With DFT (PBEsol), we obtain for AuIn3 (space group Pmm2) a cell volume V (4 atoms) of 89.94 Å³.

Calculations on BaSrSn (space group Pnma) with r²SCAN+rVV10 yield a cell volume V of 489.0 Å³ and a number of formula units Z of 4.

With DFT (PBEsol), we obtain for Sr2CuAuIn4 (space group Amm2) a cell volume V (16 atoms) of 388.0 Å³ and a volume per atom of 24.25 Å³.

With r²SCAN+rVV10, we obtain for RbMgAs (space group P63/mmc) a cell volume V of 188.2 Å³, a number of atoms in the cell of 6 and a volume per atom of 31.37 Å³.

Calculations on KAg3S2 (space group C2/m) with DFT (r2SCAN) yield a cell volume V of 535.0 Å³, a number of formula units Z of 4 and a volume per atom of 22.29 Å³.

With SevenNet-0 (machine-learned potential), we obtain for ordered CaCd0.5Zn0.5O2 (space group P4/mmm) a cell volume V of 104.5 Å³, a number of atoms in the cell of 8 and a volume per atom of 13.06 Å³.

With PBE+D3(BJ), we obtain for Sn3SeS5 (space group R3) a cell volume V (hexagonal axes, Z = 3) of 622.5 Å³.

With DFT (r2SCAN), we obtain for Sr4Al6CrO16 (space group I-4m2) a cell volume V of 844.0 Å³ and a number of atoms in the cell of 54.

With SevenNet-l3i5 (machine-learned potential), we obtain for double perovskite LiLa2ReO6 a cell volume V of 257.8 Å³, a number of formula units Z of 2 and a volume per atom of 12.89 Å³.

With BEEF-vdW, we obtain for Pb2NiF6 (space group P-3) a cell volume V (Z = 1) of 131.7 Å³.

Calculations on PdSi3P2 (space group P1) with BEEF-vdW yield a cell volume V of 210.9 Å³ and a number of formula units Z of 2.

With PBE+D3(BJ), we obtain for BiSb5Te9 (space group Cm) a cell volume V (Z = 2) of 955.3 Å³ and a volume per atom of 31.84 Å³.

With revTPSS, we obtain for Ti5BAs3 (space group P63/mcm) a cell volume V of 251.6 Å³ and a number of formula units Z of 2.

With r²SCAN+U, we obtain for KNi2F6 (space group Fm-3m) a cell volume V of 463.7 Å³ and a number of atoms in the cell of 36.

Calculations on LiAgIn2Po4 (space group I-4) with DFT (r2SCAN) yield a cell volume V (16 atoms) of 590.2 Å³.

Calculations on Se (space group P42/mnm) with r²SCAN+D3(BJ) (remark: doubtful: the k-mesh, or the interpolation on it, may be too coarse) yield a cell volume V of 106.8 Å³ and a number of atoms in the cell of 4.

Calculations on LiRuAs (space group P4/nmm) with r²SCAN+rVV10 yield a cell volume V (6 atoms) of 97.14 Å³.

Calculations on Cu2CoSiO5 (space group C2/m) with r²SCAN+U yield a cell volume V of 411.1 Å³ and a number of formula units Z of 4.

Calculations on AgCdBS3 (space group C2221) with r²SCANh yield a cell volume V (Z = 4) of 454.1 Å³ and a volume per atom of 18.92 Å³.

With DFT (r2SCAN), we obtain for CaCuAs (space group P63/mmc) a cell volume V of 119.4 Å³, a number of formula units Z of 2 and a volume per atom of 19.91 Å³.

With DFT (r2SCAN), we obtain for NbFe4Al5 (space group Cmmm) a cell volume V (Z = 2) of 250.6 Å³.

Calculations on Ce2ZnAs4 (space group P-4m2) with DFT (PBE) yield a cell volume V (Z = 1) of 158.3 Å³.

With DFT (r2SCAN), we obtain for TaAu3 (space group P4/nmm) a cell volume V (8 atoms) of 141.3 Å³ and a volume per atom of 17.66 Å³.

Calculations on Tl3HfS2 (space group R3m) with r²SCAN+rVV10 yield a cell volume V (hexagonal axes) of 462.8 Å³, a number of atoms in the cell of 18 and a volume per atom of 25.71 Å³.